Crystal  Space group  Theory  Result
cubic Ti₂MoAl  Fm3̄m  r²SCAN  mean Bader effective charge Q_B of Ti 1.10 e; mean Bader effective charge Q_B of Mo -1.56 e; mean Bader effective charge Q_B of Al -0.63 e
monoclinic Cs₆Br₂Cl₃F  C2/m  r2SCAN+rVV10  mean Bader effective charge Q_B of Cs 0.85 e; mean Bader effective charge Q_B of Br -0.82 e; mean Bader effective charge Q_B of Cl -0.85 e; mean Bader effective charge Q_B of F -0.90 e
orthorhombic CsLi₂BS₃  Pnma  r²SCAN  mean Bader effective charge Q_B of Cs 0.84 e; mean Bader effective charge Q_B of Li 0.88 e; mean Bader effective charge Q_B of B 1.74 e; mean Bader effective charge Q_B of S -1.45 e
hexagonal RhGa₂Al₆  P6̄2m  r²SCAN  mean Bader effective charge Q_B of Rh -4.31 e; mean Bader effective charge Q_B of Ga -1.87 e; mean Bader effective charge Q_B of Al 1.34 e
Rb2LiVCl6  C2/m  r2SCAN+U  mean Bader effective charge Q_B of Rb 0.89 e; mean Bader effective charge Q_B of Li 0.91 e; mean Bader effective charge Q_B of V 1.79 e; mean Bader effective charge Q_B of Cl -0.75 e
rhombohedral K₂NpI₆  R3̄  r2SCAN+rVV10  mean Bader effective charge Q_B of K 0.85 e; mean Bader effective charge Q_B of Np 1.91 e; mean Bader effective charge Q_B of I -0.60 e
orthorhombic InSn  Cmmm  r²SCAN  mean Bader effective charge Q_B of In 0.11 e; mean Bader effective charge Q_B of Sn -0.11 e
orthorhombic perovskite ScVO₃  -  r2SCAN+U  mean Bader effective charge Q_B of Sc 2.09 e; mean Bader effective charge Q_B of V 1.94 e; mean Bader effective charge Q_B of O -1.34 e
monoclinic ZrNbNi  P2₁/m  r²SCAN  mean Bader effective charge Q_B of Zr 1.35 e; mean Bader effective charge Q_B of Nb 0.21 e; mean Bader effective charge Q_B of Ni -1.57 e
monoclinic ZrCu₄Al₂  P2₁/m  r²SCAN  mean Bader effective charge Q_B of Zr 1.56 e; mean Bader effective charge Q_B of Cu -1.07 e; mean Bader effective charge Q_B of Al 1.36 e
thortveitite-type Mg₂As₂O₇  -  r²SCAN  mean Bader effective charge Q_B of Mg 1.78 e; mean Bader effective charge Q_B of As 2.92 e; mean Bader effective charge Q_B of O -1.34 e
rhombohedral ordered Sr₀.₅Ca₀.₅InBr₃  R3  r2SCAN+rVV10  mean Bader effective charge Q_B of Sr 1.59 e; mean Bader effective charge Q_B of Ca 1.57 e; mean Bader effective charge Q_B of In 0.75 e; mean Bader effective charge Q_B of Br -0.78 e
monoclinic SrMgCu  C2/m  r²SCAN  mean Bader effective charge Q_B of Sr 1.23 e; mean Bader effective charge Q_B of Mg 0.33 e; mean Bader effective charge Q_B of Cu -1.57 e
Ba7Au4O  C2/m  r²SCAN  mean Bader effective charge Q_B of Ba 1.15 e; mean Bader effective charge Q_B of Au -1.64 e; mean Bader effective charge Q_B of O -1.46 e
rhombohedral Mg₄Cu₂Zn  R3̄m  r²SCAN  mean Bader effective charge Q_B of Mg 1.47 e; mean Bader effective charge Q_B of Cu -2.29 e; mean Bader effective charge Q_B of Zn -1.32 e
orthorhombic GaSbO₄  Cmmm  r²SCAN  mean Bader effective charge Q_B of Ga 2.07 e; mean Bader effective charge Q_B of Sb 3.10 e; mean Bader effective charge Q_B of O -1.29 e
hexagonal ScInAl  P6̄m2  r²SCAN  mean Bader effective charge Q_B of Sc 1.33 e; mean Bader effective charge Q_B of In -1.53 e; mean Bader effective charge Q_B of Al 0.20 e
monoclinic CsFe₂Br₈  C2/m  r2SCAN+U+rVV10  mean Bader effective charge Q_B of Cs 0.87 e; mean Bader effective charge Q_B of Fe 1.41 e; mean Bader effective charge Q_B of Br -0.46 e
tetragonal NdCoIn₅  P4/mmm  r²SCAN  mean Bader effective charge Q_B of Nd 1.23 e; mean Bader effective charge Q_B of Co -0.48 e; mean Bader effective charge Q_B of In -0.15 e
CuRhAsO6  Cc  r2SCAN+U  mean Bader effective charge Q_B of Cu 1.36 e; mean Bader effective charge Q_B of Rh 1.78 e; mean Bader effective charge Q_B of As 2.84 e; mean Bader effective charge Q_B of O -0.99 e
orthorhombic BaZn₂O₃  Immm  r²SCAN  mean Bader effective charge Q_B of Ba 1.55 e; mean Bader effective charge Q_B of Zn 1.26 e; mean Bader effective charge Q_B of O -1.36 e
Li6Ni5O10  P-1  r2SCAN+U  mean Bader effective charge Q_B of Li 0.89 e; mean Bader effective charge Q_B of Ni 1.40 e; mean Bader effective charge Q_B of O -1.23 e
orthorhombic FrTl₄Br₅  Immm  r2SCAN+rVV10  mean Bader effective charge Q_B of Fr 0.83 e; mean Bader effective charge Q_B of Tl 0.67 e; mean Bader effective charge Q_B of Br -0.71 e
Li3Pt2Ge2  R-3m  r²SCAN  mean Bader effective charge Q_B of Li 0.86 e; mean Bader effective charge Q_B of Pt -1.39 e; mean Bader effective charge Q_B of Ge 0.10 e
tetragonal La₂Ni₃AlSi₄  P4̄m2  r²SCAN  mean Bader effective charge Q_B of La 1.48 e; mean Bader effective charge Q_B of Ni -0.68 e; mean Bader effective charge Q_B of Al 1.75 e; mean Bader effective charge Q_B of Si -0.67 e
ZnGa6Sn  P4/mmm  r²SCAN  mean Bader effective charge Q_B of Zn 0.09 e; mean Bader effective charge Q_B of Ga -0.03 e; mean Bader effective charge Q_B of Sn 0.08 e
monoclinic K₆Ti₂O₇  P2₁/c  r²SCAN  mean Bader effective charge Q_B of K 0.83 e; mean Bader effective charge Q_B of Ti 2.14 e; mean Bader effective charge Q_B of O -1.33 e
tetragonal AgTaF₆  P4₂/mcm  r²SCAN  mean Bader effective charge Q_B of Ag 0.88 e; mean Bader effective charge Q_B of Ta 3.29 e; mean Bader effective charge Q_B of F -0.69 e
orthorhombic CaLa₅In₆  Cmmm  r²SCAN  mean Bader effective charge Q_B of Ca 1.32 e; mean Bader effective charge Q_B of La 1.19 e; mean Bader effective charge Q_B of In -1.21 e
orthorhombic ZrTaNi₂  Amm2  r²SCAN  mean Bader effective charge Q_B of Zr 1.54 e; mean Bader effective charge Q_B of Ta 1.00 e; mean Bader effective charge Q_B of Ni -1.27 e
orthorhombic BaCa₄Mg₂  Cmmm  r²SCAN  mean Bader effective charge Q_B of Ba 1.14 e; mean Bader effective charge Q_B of Mg -1.71 e
Zr3Ni12Al  P4/mmm  r²SCAN  mean Bader effective charge Q_B of Zr 1.57 e; mean Bader effective charge Q_B of Ni -0.56 e; mean Bader effective charge Q_B of Al 1.95 e